Cd4TeSe3 [Pmm2], Se on Cd's site, site 1a at 0 0 0
functional: r²SCAN+rVV10 with HSE06 band edges
unpaired electrons (charge +2): 0.00
unpaired electrons (charge +1): 1
unpaired electrons (charge 0): 0.00

Ba2SrSeO6 [Fm-3m], interstitial O
functional: r²SCAN with HSE06 band edges
remark: further charges may be stable
unpaired electrons (charge 0): 0.00
unpaired electrons (charge -1): 1
unpaired electrons (charge -2): 0.00